Simulation summary

With PBEsol, we obtain for LuCoIrGe2 (I-4m2) a unit cell volume (10 atoms) of 159.8 Å³.
With r²SCAN, we obtain for Sc2Ta2C3N (I4/mmm) a unit cell volume (Z = 2) of 181.3 Å³ and a volume per atom of 11.33 Å³.
With PBE, we obtain for GdLuO3 (Pnma) a unit cell volume of 281.2 Å³ and a number of formula units Z of 4.
With r²SCAN, we obtain for Mg3MoO6 (R3) a unit cell volume (hexagonal axes) of 312.8 Å³ and a number of formula units Z of 3.
With r²SCAN, we obtain for Sr3PtSn3 (C2/m) a unit cell volume (28 atoms) of 849.5 Å³ and a volume per atom of 30.34 Å³.
With PBE, we obtain for CeCoZn (P-62m) a unit cell volume of 161.0 Å³ and a number of formula units Z of 3.
Calculations on V2AgAl (P4/nmm) with r²SCAN yield a unit cell volume of 963.8 Å³ and a number of atoms in the cell of 64.
Calculations on Ce3Ru2Au2Si4 (Immm) with r²SCAN yield a unit cell volume of 439.3 Å³ and a number of atoms in the cell of 22.
Calculations on SrLaCo (Cmcm) with HSE06 yield a unit cell volume (12 atoms) of 405.7 Å³.
With GFN1-xTB (tight binding), we obtain for Ga4SbAs3 (P3m1) a unit cell volume (8 atoms) of 202.4 Å³.
Calculations on In3AsSe (R3m) with r²SCAN yield a unit cell volume (hexagonal axes) of 377.6 Å³, a number of formula units Z of 3 and a volume per atom of 25.17 Å³.
With r²SCAN, we obtain for MnNi7As2 (I4/mmm) a unit cell volume (Z = 2) of 247.6 Å³ and a volume per atom of 12.38 Å³.
Calculations on Li3Al2GaO6 (C2/m) with PBEsol yield a unit cell volume of 187.3 Å³ and a number of formula units Z of 2.
With LDA, we obtain for Zn3GeO4 (R3m) a unit cell volume (hexagonal axes) of 285.5 Å³ and a number of atoms in the cell of 24.
With SOGGA11, we obtain for In2Al2N3Sb (Pm) a unit cell volume (8 atoms) of 133.6 Å³.
With PET-OMat-S (machine-learned potential), we obtain for TaFe3 (Fm-3m) a unit cell volume of 206.6 Å³, a number of atoms in the cell of 16 and a volume per atom of 12.91 Å³.